{"formula": "Mg2SeS", "sg": "P3m1, no. 156", "case": "selenium-on-sulfur antisite (SeS)", "xc": "r2SCAN with HSE06 band edges", "remark": "Its formation energy is below zero at every Fermi level, so either the crystal takes up this defect in bulk, or a competing phase that would limit it isn't listed", "ε(+/0) − Ev [eV]": 0.33, "Ec − ε(+/0) [eV]": 3.53}
{"formula": "HfO2", "sg": "Pca21", "case": "Sc on Hf's site next to Ti on Hf's site", "xc": "HSE06", "remark": "the host may rearrange around Sc_Hf–Ti_Hf(+1)", "ε(+/0) − Ev [eV]": 0.59, "Ec − ε(+/0) [eV]": 5.50}
{"formula": "MoTeO6", "sg": "R-3", "case": "O vacancy", "xc": "HSE06", "remark": "further charges may be stable", "ε(2+/0) − Ev [eV]": 1.71, "Ec − ε(2+/0) [eV]": 1.16}
{"formula": "AuAsO4", "sg": "C2/c, no. 15", "case": "chromium replacing arsenic (CrAs)", "xc": "HSE06", "ε(+/0) − Ev [eV]": 0.99, "Ec − ε(+/0) [eV]": 2.73, "ε(0/-) − Ev [eV]": 3.53}